K₂Ac₂RhO₇ [No. 167] | r2SCAN | ⟨q_Bader⟩(K) 0.85 e | ⟨q_Bader⟩(Rh) 1.92 e | ⟨q_Bader⟩(Ac) 2.28 e | ⟨q_Bader⟩(O) -1.17 e
Y₄CoAu₃ [No. 123] | r2SCAN | ⟨q_Bader⟩(Y) 1.66 e | ⟨q_Bader⟩(Co) -1.46 e | ⟨q_Bader⟩(Au) -1.72 e
NaSrYBr6 [P-31c] | r2SCAN+rVV10 | ⟨q_Bader⟩(Na) 0.89 e | ⟨q_Bader⟩(Sr) 1.59 e | ⟨q_Bader⟩(Y) 2.10 e | ⟨q_Bader⟩(Br) -0.76 e
Cu₂BCl₆ [No. 72] | r2SCAN+U+rVV10 | ⟨q_Bader⟩(Cu) 0.82 e | ⟨q_Bader⟩(B) 2.04 e | ⟨q_Bader⟩(Cl) -0.61 e